First-principles data

With PET-MAD-S 1.6 (machine-learned potential), we obtain for fluorite-type CoSi2 (space group Fm-3m) (-0.75% uniaxial strain along [001]) a lowest zone-centre optic mode frequency (negative when imaginary) of 302.9 cm⁻¹.
With rigid-ion Morse (force field), we obtain for MgZnO2 (space group R3m, no. 160) a lowest zone-centre optic mode frequency (negative when imaginary) of 112.0 cm⁻¹.
Calculations on Zr2Ag (space group I4/mmm, no. 139) ((001) plane strained biaxially by +1.5%, remaining dimensions unchanged) with PET-OMat-S (machine-learned potential) yield a lowest zone-centre optic mode frequency (negative when imaginary) of 102.1 cm⁻¹.
Calculations on Al3BN2P2 (space group P-4m2) with LDA yield a lowest zone-centre optic mode frequency (negative when imaginary) of 165.7 cm⁻¹.
With GGA-PBEsol, we obtain for GaBP2 (space group P3m1) (+3.6% biaxial strain in the (0001) plane) a lowest zone-centre optic mode frequency (negative when imaginary) of 118.1 cm⁻¹, a lattice thermal conductivity (κ_xx + κ_yy + κ_zz)/3 at 300 K of 30.89 W/(m K), an in-plane (⊥ c) lattice thermal conductivity at 300 K of 31.68 W/(m K), a c-axis phonon thermal conductivity κ_ph at T = 300 K of 29.32 W/(m K) and an average κ_L at 300 K (isotopically pure) of 32.38 W/(m K).
Calculations on B2PSb (space group R3m, no. 160) (under biaxial strain of +2% in the (0001) plane) with MACE-MPA-0+D3(BJ) (machine-learned potential) yield a lowest zone-centre optic mode frequency (negative when imaginary) of 125.7 cm⁻¹.
With PET-OMat-S (machine-learned potential), we obtain for Mo2Al3 (space group I4/mmm) a lowest zone-centre optic mode frequency (negative when imaginary) of 122.0 cm⁻¹.
Calculations on ZrNbC2 (space group P-3m1, no. 164) with MACE-MPA-0 (machine-learned potential) yield a lowest zone-centre optic mode frequency (negative when imaginary) of -85.13 cm⁻¹.
Calculations on Al2BP3 (space group I-4m2) with GGA-PBEsol yield a lowest zone-centre optic mode frequency (negative when imaginary) of 118.2 cm⁻¹, a lattice thermal conductivity (κ_xx + κ_yy + κ_zz)/3 at 300 K of 44.15 W/(m K), an in-plane (⊥ c) lattice thermal conductivity at 300 K of 48.85 W/(m K) and an average κ_L at 300 K (isotopically pure) of 44.46 W/(m K).
Calculations on CsTlTiH6 (space group P3m1, no. 156) with GGA-PBEsol yield a lowest zone-centre optic mode frequency (negative when imaginary) of 59.50 cm⁻¹, an average high-frequency dielectric constant of 8.229 and a static refractive index n(0) averaged over directions of 2.869.
With LDA, we obtain for zinc-blende ZnS (under biaxial strain of +2.4% in the (001) plane) a lowest zone-centre optic mode frequency (negative when imaginary) of 281.9 cm⁻¹.
In experiments on unstrained WS2 (3R, R3m), the electronic permittivity is 19 (in the basal plane, 298 K, derived from reflectance at 0.83 um). With PBE+D3(BJ), we obtain for tungsten disulfide (space group P63/mmc, no. 194) (under biaxial strain of -1.5% in the (0001) plane) a lowest zone-centre optic mode frequency (negative when imaginary) of 30.32 cm⁻¹ and an average high-frequency dielectric constant of 11.55.
With PET-MAD-S 1.6 (machine-learned potential), we obtain for Cu3Au-type HfIr3 a lowest zone-centre optic mode frequency (negative when imaginary) of 114.6 cm⁻¹.
Calculations on Ga2TeSe (space group P-6m2, no. 187) (under 4 GPa) with PET-OMat-S+D3(BJ) (machine-learned potential) yield a lowest zone-centre optic mode frequency (negative when imaginary) of 30.28 cm⁻¹.
With RPBE, we obtain for fluorite-type AuIn2 (under biaxial strain of +1% in the (111) plane) a lowest zone-centre optic mode frequency (negative when imaginary) of 95.52 cm⁻¹.
Calculations on WMo2Ru (space group Fm-3m, no. 225) with GGA-PBE yield a lowest zone-centre optic mode frequency (negative when imaginary) of -35.24 cm⁻¹.